Calculated properties

Crystal & Symmetry & Functional & Bulk modulus B [GPa] & measured \\
\hline
Be4Si2O7(OH)2 & Cmc21 & DFT-r2SCAN & 75 & bulk modulus 70 GPa (bertrandite, single crystal, isothermal, static compression) \\
orthorhombic monocalcium silicate (CaSiO$_3$) & #61 & DFT-r2SCAN & 82 & CaSiO3 (perovskite, Pm-3m): bulk modulus 236 GPa (X-ray diffraction compression) \\